Ga4Au3IrLa2 (space group #115) / r2SCAN / electric field gradient Vzz at La: 3.58 ×10²¹ V/m² / electric field gradient asymmetry η at the lanthanum nucleus: 0.74 / unsigned quadrupole coupling constant (QCC) of La: 17.8 MHz / highest ν_NQR(La): 3.60 MHz
Mn6OF11 (space group #8) / r²SCAN+U / electric field gradient Vzz at O: 11.7 ×10²¹ V/m² / electric field gradient asymmetry η at the oxygen nucleus: 0.43 / unsigned quadrupole coupling constant (QCC) of O: 7.27 MHz / highest ν_NQR(O): 2.11 MHz
MoCsF6 (space group #71) / r²SCAN+U / electric field gradient Vzz at Cs: -2.19 ×10²¹ V/m² / electric field gradient asymmetry η at the cesium nucleus: 0.20 / unsigned quadrupole coupling constant (QCC) of Cs: 0.182 MHz / highest ν_NQR(Cs): 0.039 MHz / electric field gradient Vzz at Mo: 17.5 ×10²¹ V/m² / electric field gradient asymmetry η at the molybdenum nucleus: 0.06
Fe2Y7Se2 (space group #44) / r2SCAN / electric field gradient Vzz at Fe: 3.99 ×10²¹ V/m² / electric field gradient asymmetry η at the iron nucleus: 0.45